DFT results

According to r²SCAN, TlCdGaF$_6$ in Imma, No. 74 has a mean Bader basin volume (Tl) of 31.3 Å³, a mean Bader basin volume (Cd) of 14.4 Å³, a mean Bader basin volume (Ga) of 6.3 Å³ and a mean Bader basin volume (F) of 14.3 Å³.
According to r2SCAN+rVV10, CsRbAgAs in P2$_1$/m, No. 11 has a mean Bader basin volume (Cs) of 37.7 Å³, a mean Bader basin volume (Rb) of 29.1 Å³, a mean Bader basin volume (Ag) of 29.3 Å³ and a mean Bader basin volume (As) of 39.1 Å³.
At the r²SCAN level, LaMgAl$_4$ in P6/mmm, No. 191 shows a mean Bader basin volume (La) of 24.5 Å³, a mean Bader basin volume (Mg) of 6.6 Å³ and a mean Bader basin volume (Al) of 24.2 Å³.
At the r2SCAN+rVV10 level, Ba3B2Se6 in C2/m shows a mean Bader basin volume (Ba) of 28.5 Å³, a mean Bader basin volume (B) of 7.8 Å³ and a mean Bader basin volume (Se) of 36.8 Å³.